Task: estimate the r²SCAN result for Ca₂Ni₃Sn₂ (Pmma).
Answer: resistivity times mean free path along worst axis 70.7 ×10⁻¹⁶ Ω m²

Q: What does r²SCAN give for SrCuZn2Al (Imm2)?
A: The resistivity times mean free path along worst axis is 16.1 ×10⁻¹⁶ Ω m².

Task: estimate the r²SCAN result for Ti5Ge4 (P41212).
Answer: resistivity times mean free path along worst axis 45.4 ×10⁻¹⁶ Ω m²

Task: estimate the r²SCAN result for BaMgPdSn₂ (I-4m2).
Answer: resistivity times mean free path along worst axis 19.7 ×10⁻¹⁶ Ω m²

Task: estimate the r²SCAN result for BaAu2Zn3 (C2/m).
Answer: resistivity times mean free path along worst axis 58.6 ×10⁻¹⁶ Ω m²

Task: estimate the r²SCAN result for Sc3NiRh2In3 (P-62m).
Answer: resistivity times mean free path along worst axis 18.2 ×10⁻¹⁶ Ω m²

Q: What does r²SCAN give for ErNiGe2 (Cmcm)?
A: The resistivity times mean free path along worst axis is 23.3 ×10⁻¹⁶ Ω m².

Task: estimate the r²SCAN result for ZnIn6Sn2 (C2/m).
Answer: resistivity times mean free path along worst axis 12.5 ×10⁻¹⁶ Ω m²

Q: What does r²SCAN give for TiCu (P4mm)?
A: The resistivity times mean free path along worst axis is 42.2 ×10⁻¹⁶ Ω m².

Task: estimate the r²SCAN result for Ta₂Ni₅ (Ibam).
Answer: resistivity times mean free path along worst axis 19.2 ×10⁻¹⁶ Ω m²

Q: What does r²SCAN give for Zr₃Cu₂AuAl₃ (P-62m)?
A: The resistivity times mean free path along worst axis is 69.2 ×10⁻¹⁶ Ω m².

Task: estimate the r²SCAN result for VIr2Pd (Ama2).
Answer: resistivity times mean free path along worst axis 19.2 ×10⁻¹⁶ Ω m²

Q: What does r²SCAN give for Y₃Sn₂ (P4/mbm)?
A: The resistivity times mean free path along worst axis is 69.8 ×10⁻¹⁶ Ω m².

Task: estimate the r²SCAN result for Zr₂Ru₅SiB₂ (P4/mbm).
Answer: resistivity times mean free path along worst axis 33.7 ×10⁻¹⁶ Ω m²

Q: What does r²SCAN give for Mg₈Cu₂Ag (C2/m)?
A: The resistivity times mean free path along worst axis is 13.6 ×10⁻¹⁶ Ω m².

Q: What does r²SCAN give for Sc₂Ni₆Si (C2/m)?
A: The resistivity times mean free path along worst axis is 26.2 ×10⁻¹⁶ Ω m².

Q: What does r²SCAN give for HfTi₂Sn (Cmcm)?
A: The resistivity times mean free path along worst axis is 41.1 ×10⁻¹⁶ Ω m².

Q: What does r²SCAN give for La₂Fe₁₂P₇ (Pm)?
A: The resistivity times mean free path along worst axis is 71.3 ×10⁻¹⁶ Ω m² and the spin polarisation of current is 25 %.

Task: estimate the r²SCAN result for La₈O₅N₃ (R-3m).
Answer: resistivity times mean free path along worst axis 15.2 ×10⁻¹⁶ Ω m²

Task: estimate the r²SCAN result for CrAu5 (Cmmm).
Answer: resistivity times mean free path along worst axis 20.3 ×10⁻¹⁶ Ω m²

Q: What does r²SCAN give for Y₂Co₃ (Immm)?
A: The resistivity times mean free path along worst axis is 53.3 ×10⁻¹⁶ Ω m².

Task: estimate the r²SCAN result for BaCaMg₂In₄ (R-3m).
Answer: resistivity times mean free path along worst axis 37.9 ×10⁻¹⁶ Ω m²

Task: estimate the r²SCAN result for CuAgZn₂ (I-4m2).
Answer: resistivity times mean free path along worst axis 12.7 ×10⁻¹⁶ Ω m²

Q: What does r²SCAN give for ScHf₅Zr₃ (P6₃/mcm)?
A: The resistivity times mean free path along worst axis is 26.4 ×10⁻¹⁶ Ω m².

Q: What does r²SCAN give for La₃Ir₂Ga₄ (C2/m)?
A: The resistivity times mean free path along worst axis is 28.6 ×10⁻¹⁶ Ω m².

Task: estimate the r²SCAN result for ZrAgInSn (Pmmm).
Answer: resistivity times mean free path along worst axis 19.1 ×10⁻¹⁶ Ω m²

Q: What does r²SCAN give for Zr₄VRu₅ (P4/mmm)?
A: The resistivity times mean free path along worst axis is 25.5 ×10⁻¹⁶ Ω m².

Task: estimate the r²SCAN result for SnTaS₂ (P6₃/mmc).
Answer: resistivity times mean free path along worst axis 65.4 ×10⁻¹⁶ Ω m²

Q: What does r²SCAN give for BaRh₂Ga₅ (Immm)?
A: The resistivity times mean free path along worst axis is 22.0 ×10⁻¹⁶ Ω m².

Q: What does r²SCAN give for Ta₆NbMo₅ (Cmmm)?
A: The resistivity times mean free path along worst axis is 8.69 ×10⁻¹⁶ Ω m².

Q: What does r²SCAN give for TaNbNi (Ima2)?
A: The resistivity times mean free path along worst axis is 12.2 ×10⁻¹⁶ Ω m².

Task: estimate the r²SCAN result for Y2MgFe2 (P4/mbm).
Answer: resistivity times mean free path along worst axis 25.8 ×10⁻¹⁶ Ω m² and spin polarisation of current 61 %